At the hybrid DFT (HSE06) level, the La 3d5/2 core level of La2TiO5 in Pnma shows a binding energy from the valence band top of 826.77 eV. According to hybrid DFT (HSE06), TlPrMo2O8 in #126 (remark: 4f levels left out) has a computed least direct gap of 4.64 eV, a computed band gap with spin-orbit coupling of 4.58 eV and a computed least direct gap with spin-orbit coupling of 4.59 eV. According to r²SCAN+SOC, Sr2PdIn3 in #8 has a volume of 28 Å³ per atom. At the r²SCAN+U level, Rb3TlPu2O9 in P-3m1 shows an electrons per atom (filled shells, Pu 6d) of 1.7, a band centre from the valence band top (filled shells, Pu 6d) of -3.87 eV, an electrons per atom (filled shells, Pu 5f) of 4.7, a band centre from the valence band top (filled shells, Pu 5f) of -2.69 eV, an electrons per atom (filled shells, O 2p) of 4.6 and a band centre from the valence band top (filled shells, O 2p) of -2.77 eV. According to r²SCAN+D3(BJ)-ATM, La2AsSb (110) in #123 (12.6 Å film) has a density of states within about 0.2 eV of the Fermi level of 0.049 states/eV per atom. According to hybrid DFT (HSE06), the Si0.75Ge0.25/Si(110) heterojunction with N on an interfacial Ge or Si site (1.19×10¹⁴ per cm²) (remark: another sort of site lies lower; the alloy is an ordered stand-in) has a segregation energy (from the interior of Si) of -0.18 eV, a segregation energy (from the interior of Si0.75Ge0.25) of 0.04 eV, a partition energy (inside Si0.75Ge0.25 less inside Si) of -0.22 eV and a shift of the band offsets (Si0.75Ge0.25 less Si) of 0.00 eV. According to r²SCAN+rVV10, OsIr2 (010) in #63 has a surface energy of 3.4 J/m². According to DFT (r2SCAN), La2CoGaSn in #123 has a states at the Fermi level per eV per atom of its element (La 5d) of 0.48, a states at the Fermi level per eV per atom of its element (La 4f) of 0.068, a states at the Fermi level per eV per atom of its element (Co 3d) of 0.19, a states at the Fermi level per eV per atom of its element (Ga 4s) of 0.039, a states at the Fermi level per eV per atom of its element (Ga 4p) of 0.28 and a states at the Fermi level per eV per atom of its element (Sn 5s) of 0.020. According to hybrid DFT (HSE06), Pb5SSe4 in R3m has a computed band gap of 1.4 eV. According to hybrid DFT (HSE06), Ca6Si2NF in #225 has a computed band gap of 0.7 eV. At the DFT (r2SCAN) level, Sc2S3 (10-11) in #148 (terminated by a half-occupied layer of Sc, with S and S beneath) shows a tensile surface stress averaged over directions of 0.0 N/m. At the DFT (r2SCAN) level, Ba4PtO in #63 shows a mean Bader basin volume (Ba) of 50.6 Å³, a mean Bader basin volume (Pt) of 47.1 Å³ and a mean Bader basin volume (O) of 20.7 Å³. At the r²SCAN+U level, Sr2V2OF10 in #64 shows a states at the Fermi level per eV per atom of its element (Sr 4d) of 0.021, a states at the Fermi level per eV per atom of its element (V 3d) of 2.59, a states at the Fermi level per eV per atom of its element (O 2p) of 0.001 and a states at the Fermi level per eV per atom of its element (F 2p) of 0.10. According to hybrid DFT (HSE06), a zirconium-for-gallium substitution adjacent to an indium-for-gallium substitution (Zr(Ga)–In(Ga)) in β-Ga2O3 (remark: shallow levels aren't counted) has an only stable charge of 1 e. According to r²SCAN+SOC, CsSrF3 in #167 has a volume of 21 Å³ per atom. At the DFT (r2SCAN) level, La2IrPd3Ge4 in #99 shows a computed band gap of 0.0 eV.